Simulation summary

1. MgCdO2 (space group R-3m): r²SCAN dν/dP of the highest-wavenumber mode 4.4 cm-1/GPa, −d ln ω_max/d ln V 1.30, γ_min for phonon modes with ω ≥ 50 cm-1 1.3, bulk modulus 154 GPa